DFT results

With r2SCAN+rVV10, we obtain for AgNaF2 [P63/mmc, no. 194] a volume of the conventional unit cell of 103.0 Å³, a number of formula units Z of 2 and a volume per atom of 12.87 Å³.
Calculations on CuAu2As [P4/mmm, no. 123] with DFT-PBEsol yield a volume of the conventional unit cell of 64.50 Å³ and a number of atoms in the cell of 4.
Calculations on SnTa5 [Cmmm, no. 65] with DFT-PBEsol yield a volume of the conventional unit cell (12 atoms) of 217.2 Å³.
With r2SCAN+rVV10, we obtain for BiAs2ScSe2Te4 [Pm, no. 6] a volume of the conventional unit cell of 578.0 Å³ and a number of atoms in the cell of 20.
Calculations on ordered Hg0.5Zn0.5S0.25Se0.75 [R3m, no. 160] with LDA+U yield a volume of the conventional unit cell (hexagonal axes, 24 atoms) of 569.3 Å³ and a volume per atom of 23.72 Å³.
Calculations on HgScAu [P63/mmc] with DFT-r2SCAN yield a volume of the conventional unit cell of 118.9 Å³ and a number of atoms in the cell of 6.
Calculations on AlAu2Zr [P63/mmc, no. 194] with DFT-r2SCAN yield a volume of the conventional unit cell of 147.8 Å³, a number of atoms in the cell of 8 and a volume per atom of 18.48 Å³.
Calculations on Ba2In2O5 [Pmm2] with DFT-PBE yield a volume of the conventional unit cell of 158.5 Å³ and a number of formula units Z of 1.
With DFT-r2SCAN, we obtain for CuInTe2 [R3m] a volume of the conventional unit cell (hexagonal axes, 12 atoms) of 363.4 Å³ and a volume per atom of 30.28 Å³.
Calculations on ZnCuAgGeTe4 [I-4, no. 82] with SOGGA yield a volume of the conventional unit cell (16 atoms) of 444.0 Å³.
Calculations on CuPdTe4 [P2/m, no. 10] with DFT-r2SCAN yield a volume of the conventional unit cell of 151.5 Å³ and a number of atoms in the cell of 6.
Calculations on InGaSe2 [P4/mmm] with HISS yield a volume of the conventional unit cell of 91.13 Å³ and a number of atoms in the cell of 4.